DFT results

compound, symmetry, functional, result
Ca8PdAu2, "Cm, monoclinic", r2SCAN meta-GGA, formation energy relative to the convex hull 80 meV atom⁻¹; E_coh 2.95 eV per atom; electronic DOS g(E_F) 0.69 per eV per atom; unenhanced Sommerfeld coefficient γ 17.9 mJ/(mol K²); density 3.85 g cm⁻³; formation energy with SOC -0.446 eV per atom
Ti3TaNb, "C2/m, monoclinic", r2SCAN meta-GGA, formation energy relative to the convex hull 70 meV atom⁻¹; E_coh 5.62 eV per atom; electronic DOS g(E_F) 1.20 per eV per atom; unenhanced Sommerfeld coefficient γ 14.10 mJ/(mol K²); density 7.87 g cm⁻³; formation energy with SOC 0.065 eV per atom
Sc2Au2Zn, "P4/mbm, tetragonal", r2SCAN meta-GGA, formation energy relative to the convex hull 73 meV atom⁻¹; E_coh 3.95 eV per atom; electronic DOS g(E_F) 0.80 per eV per atom; unenhanced Sommerfeld coefficient γ 9.40 mJ/(mol K²); density 9.40 g cm⁻³; formation energy with SOC -0.708 eV per atom
Ca2PdCu3Ge4, "P-4m2, tetragonal", r2SCAN meta-GGA, formation energy relative to the convex hull 49 meV atom⁻¹; E_coh 3.99 eV per atom; electronic DOS g(E_F) 0.40 per eV per atom; unenhanced Sommerfeld coefficient γ 9.5 mJ/(mol K²); density 6.28 g cm⁻³
TbCd3, "P63/mmc, hexagonal", r2SCAN meta-GGA, formation energy relative to the convex hull 0.0 meV atom⁻¹; electronic DOS g(E_F) 0.46 per eV per atom; unenhanced Sommerfeld coefficient γ 4.36 mJ/(mol K²); density 8.89 g cm⁻³
Hf2Fe9Al8, "R-3m, rhombohedral", r2SCAN meta-GGA, formation energy relative to the convex hull 0.0 meV atom⁻¹; E_coh 4.72 eV per atom; electronic DOS g(E_F) 0.36 per eV per atom; unenhanced Sommerfeld coefficient γ 16.0 mJ/(mol K²); density 6.77 g cm⁻³; formation energy with SOC -0.327 eV per atom
Hf4NiIr, "I422, tetragonal", r2SCAN meta-GGA, formation energy relative to the convex hull 44 meV atom⁻¹; E_coh 6.73 eV per atom; electronic DOS g(E_F) 1.24 per eV per atom; unenhanced Sommerfeld coefficient γ 17.52 mJ/(mol K²); density 14.23 g cm⁻³; formation energy with SOC -0.539 eV per atom
Sr3Pd3Al8, "Immm, orthorhombic", r2SCAN meta-GGA, formation energy relative to the convex hull 77 meV atom⁻¹; E_coh 3.85 eV per atom; electronic DOS g(E_F) 0.28 per eV per atom; unenhanced Sommerfeld coefficient γ 9.2 mJ/(mol K²); density 4.42 g cm⁻³